DFT results

[r2SCAN+rVV10] Ag2CdSiSeS3 [Pmn2_1]: volume = 22.6 Å3/atom
[GGA-PBEsol] Fe6PtPd [Cm]: net magnetization = 2.06 μB/atom
[GGA-PBEsol] Zr2MoGe2Si4 [C2], at 6 GPa: calculated energy band gap = 0.00 eV
[r2SCAN+rVV10] Rb2HgO2(101) (I4/mmm) with a SrTiN2(001) (P4/nmm) overlayer: W_sep = 0.493 J m-2, shortest interfacial contact distance = 2.55 Å, interfacial dipole energy = 1.84 eV
[r²SCAN] Na2CrTi2Se6 [P-1]: net magnetization = 0.19 T
[r2SCAN+rVV10] Rb4ScNp3Te8 [R-3m]: μ_Sc = 0.03 μB, μ_Np = 3.85 μB
[r²SCAN] Hf3FeAl3Si2 [P-62m]: mean Bader atomic volume of hafnium = 14.7 Å3, mean Bader atomic volume of iron = 25.2 Å3, mean Bader atomic volume of aluminum = 8.3 Å3, mean Bader atomic volume of silicon = 25.1 Å3
[r2SCAN, from the optical spectrum] Cu2H [P-3m1]: ħω_p (Drude) = 6.90 eV
[MACE-MPA-0 (machine-learned potential)] Pb4Cu4TeSSe4 [P-1], +2.4% biaxial strain in the (100) plane: volume = 24.8 Å3/atom
[r²SCAN] Nb5W [Cmmm]: closest Nb–W contact distance = 2.80 Å, distance between nearest niobium atoms = 2.83 Å
[r²SCAN] Pt5Zn2Al [Pbam]: number of electrons in occupied 5d states per Pt atom = 9.2, EF-referenced center of mass of the occupied Pt 5d partial DOS = -3.26 eV, number of electrons in occupied 3d states per Zn atom = 10, EF-referenced center of mass of the occupied Zn 3d partial DOS = -7.17 eV, number of electrons in occupied 3p states per Al atom = 2.4, EF-referenced center of mass of the occupied Al 3p partial DOS = -4.57 eV
[r²SCAN] Ba2Pd3In6 [P-62m]: rigidity modulus = 18.7 GPa, Young modulus = 50.4 GPa, Poisson's coefficient ν = 0.35, mass density = 7.39 g/cm^3, hydrostatic bulk modulus = 55.4 GPa, A^U = 0.15
[r2SCAN with spin–orbit coupling] C8H12Cl2O4 [P21/c]: magnitude of the valence-band spin splitting = 0.00 meV, k-linear spin-splitting coefficient of the valence band = 0.00 eV Å, magnitude of the conduction-band spin splitting = 0.00 meV, SOC-induced spin-splitting parameter α (conduction band) = 0.00 eV Å
[r²SCAN] Sc2ZrPd5 [Pbam]: PDOS(EF) of scandium 3d orbitals per eV per atom of Sc = 0.59, PDOS(EF) of zirconium 4d orbitals per eV per atom of Zr = 1.02, PDOS(EF) of palladium 4d orbitals per eV per atom of Pd = 0.16
[r2SCAN+rVV10] Rb2TcIBr5 [I4mm]: number of electrons in occupied 4p states per Rb atom = 6.0, barycentre of the filled part of the Rb 4p band referenced to the valence band edge Ev = -9.74 eV, number of electrons in occupied 4d states per Tc atom = 5.4, barycentre of the filled part of the Tc 4d band referenced to the valence band edge Ev = -2.87 eV, number of electrons in occupied 5p states per I atom = 5.3, barycentre of the filled part of the I 5p band referenced to the valence band edge Ev = -1.36 eV
[r²SCAN] LaFe2Ge2 [I4/mmm]: rigidity modulus = 46 GPa, Young modulus = 120 GPa